First-principles data

## Hg7Cd24GaSe32 (space group P-43m)
r²SCAN+rVV10 results
unit cell volume (64 atoms): 1824 Å³

## Dy3Cu2Ga3 (space group Cmcm)
r²SCAN results
unit cell volume (32 atoms): 633.9 Å³

## Ca2ScTaO6 (space group P4/mmm)
r²SCAN results
conventional cell volume (Z = 1): 129.3 Å³
volume per atom: 12.93 Å³

## TaRuO4 (space group P2_1/c)
GGA-PBE results
volume of the unit cell: 125.0 Å³
number of formula units Z: 2

## LaCuSn (space group F-43m)
r²SCAN results
volume of the unit cell: 304.8 Å³
number of formula units Z: 4
volume per atom: 25.40 Å³

## stannite Cu2ZnSiTe4 (space group I-42m)
PET-MAD-S 1.6 (machine-learned potential) results
volume of the unit cell: 426.5 Å³
number of atoms in the cell: 16

## Ni3Al3Ga (space group R-3m)
r²SCAN results
cell volume (hexagonal axes, Z = 3): 275.4 Å³
volume per atom: 13.11 Å³

## C4H9PO4Te (space group Pc)
r²SCAN+D3(BJ) results
conventional cell volume: 446.7 Å³
number of atoms in the cell: 38

## NaAlO2 (space group I-42d)
GGA-PBEsol results
volume of the conventional unit cell (16 atoms): 196.1 Å³

## AlGaB2N2As2 (space group Pmm2)
MACE-MPA-0+D3(BJ) (machine-learned potential) results
remark: doubtful: it relaxed to a cell whose proportions differ from the given one's by over 8%
unit-cell volume (8 atoms): 112.8 Å³
volume per atom: 14.10 Å³

## In3NAs2 (space group I-4m2)
GGA-PBEsol results
volume of the conventional unit cell: 279.3 Å³
number of formula units Z: 2

## Ca10Ni29H34 (space group P4/mmm)
r²SCAN results
cell volume: 668.0 Å³
number of atoms in the cell: 73